At the LDA level, CuAu-ordered InGaSb$_{2}$ shows a unit cell volume of 124.3 Å³ and a number of formula units Z of 1. According to r²SCAN, intermetallic CaAu$_{2}$Ga [Pnma] has a volume of the unit cell (Z = 4) of 325.1 Å³. At the vdW-DF2 level, As1 Ga3 In1 Sb3 [R3m] shows a unit cell volume (hexagonal axes) of 788.7 Å³, a number of atoms in the cell of 24 and a volume per atom of 32.86 Å³. At the LAK level, L12 Ni$_{3}$Pt [Pm$\bar{3}$m] (remark: doubtful) shows a volume of the conventional unit cell of 50.15 Å³ and a number of formula units Z of 1. According to PBEsol, the zinc cadmium tin antimonide ZnCdSn$_{2}$Sb$_{4}$ [I$\bar{4}$] has a conventional cell volume of 522.2 Å³ and a number of formula units Z of 2. According to r²SCAN+rVV10, Fe1 Te2 Tl1 [Fdd2] has a volume of the unit cell of 1043 Å³ and a number of atoms in the cell of 32. At the PBEsol level, CaCu5-type LaCo$_{5}$ shows a unit-cell volume of 82.56 Å³ and a number of formula units Z of 1. At the r²SCAN+SOC level, TiWRuCu [P4mm] shows a cell volume V of 57.27 Å³ and a number of formula units Z of 1.